First-principles data

Task: estimate the r2SCAN meta-GGA result for the (10-14) surface plane of Mo2O3 (molybdenum(III) oxide) (R-3c).
Answer: surface energy 2.3 J m⁻²

Task: estimate the r2SCAN meta-GGA result for ordered Ba0.5Ca0.5Zn (P4/mmm).
Answer: unscreened plasma frequency 4.54 eV, RMS Fermi velocity 5.57 ×10⁵ m/s, ρ·λ 14.6 ×10⁻¹⁶ Ω m², minimum plasma frequency 4.22 eV, maximum Drude plasma frequency 4.70 eV and product of bulk resistivity and mean free path (ρ_0λ) along the optimal axis 13.5 ×10⁻¹⁶ Ω m²

Task: estimate the r2SCAN with HSE06 band edges result for a P-on-Si substitution (PSi) in 4H-silicon carbide (P6_3mc) (Wyckoff 2a (0, 0, 0), at the chemical potential limit that most favors the defect) (remark: further charges may be stable).
Answer: midgap formation energy 0.19 eV

Q: What does r2SCAN meta-GGA give for MgCuAl4 (Cmcm)?
A: The cell volume per atom is 17 A^3/atom.

Q: What does r2SCAN+U give for the (010) surface plane of double perovskite NiMnSc2O6 (terminated by O over O and Sc, from the bulk band edges)?
A: The VBM depth below vacuum is 6.3 eV.

Task: estimate the HSE06 hybrid DFT result for Li2CaGeSe2S2 (Fmm2) (remark: without LO-TO splitting).
Answer: highest Γ-point phonon frequency 404 cm^-1

Q: What does DFT (PBEsol) give for Cu3GeN (Pm-3m)?
A: The lowest optical phonon frequency at Γ (imaginary shown as negative) is -78.15 cm^-1.

Q: What does r2SCAN meta-GGA give for SrNiRuP2 (I-4m2)?
A: The unscreened plasma frequency is 3.95 eV, the RMS Fermi velocity is 4.41 ×10⁵ m/s, the ρ·λ is 14.9 ×10⁻¹⁶ Ω m², the minimum plasma frequency is 2.87 eV, the maximum Drude plasma frequency is 4.39 eV and the product of bulk resistivity and mean free path (ρ_0λ) along the optimal axis is 12.0 ×10⁻¹⁶ Ω m².

Q: What does r2SCAN+U give for MgFeSiO4 olivine?
A: The electron DOS effective mass is 4.5 m₀, the effective DOS N_c (T = 300 K) is 2.4e+20 cm^-3, the splitting between the lowest CB and the next like-spin CB is 0.00 eV, the effective mass of a hole (m*_h) is 46 m₀, the valence-band density-of-states effective mass is 24 m₀ and the valence band effective density of states N_v at room temperature is 2.9e+21 cm^-3.

Q: What does r2SCAN meta-GGA give for the (103) surface of Fe3Si4B (I4/mcm)?
A: The surface energy is 1.1 J m⁻².

Task: estimate the r2SCAN meta-GGA result for Cu5V2O10 (P2_1/c).
Answer: electron DOS effective mass 5.7 m₀, effective DOS N_c (T = 300 K) 3.4e+20 cm^-3, splitting between the lowest CB and the next like-spin CB 0.00 eV, ΔE from CBM to opposite-spin CBM 0.28 eV, effective mass of a hole (m*_h) 3.8 m₀ and valence-band density-of-states effective mass 2.9 m₀

Q: What does r2SCAN meta-GGA give for Co2SbTe3 (Pm)?
A: The product of resistivity and electron mean free path along the least favourable axis is 36.5 ×10⁻¹⁶ Ω m² and the transport spin polarization P_t is 96 %.